HSE03 predicts that a (100) slab of Zr3FeCu [C2/m, No. 12] (slab thickness = 11.8 Å) has a near-Fermi-level density of states (DOS, window half-width ≈ 0.2 eV) of 0.702 states/eV per atom.

r2SCAN+rVV10 predicts that LiCeBrCl4 [C2/m] has an average volume per atom of 26.7 Å3/atom.

r2SCAN+SOC predicts that Mn2RhAu [Pmmm] has an anisotropy constant K of 1.34 MJ/m³ and a magnetocrystalline anisotropy (MCA) of 0.25 meV per magnetic atom.

AM05 gives PdNiAuIn [Pmmm] (-3% biaxial strain in the (001) plane) (remark: doubtful) a mean magnitude of the group velocity on the Fermi surface of 4.362 10⁵ m/s.

HSE predicts that ZrGeTeSe3 [Cmc21] has a computed min. direct gap of 1.02 eV, a computed SOC-corrected band gap of 0.81 eV and a computed lowest direct energy gap with spin–orbit effects of 0.92 eV.

rev-vdW-DF2 predicts that Mg2CdI6 [C2/m, No. 12] (under 8 GPa) has an average volume per atom of 28.0 Å3/atom.

r²SCAN predicts that ScCrN2 [R-3m] has a nearest-neighbour bond length d(Cr–N) of 2.11 Å and a nearest-neighbour bond length d(Sc–N) of 2.20 Å.

r²SCAN gives La2Pt3AgZn4 [P-4m2, No. 115] a R at λ = 450 nm of 46 %, a R at λ = 550 nm of 52 %, a R at λ = 633 nm of 61 % and a R at λ = 650 nm of 63 %.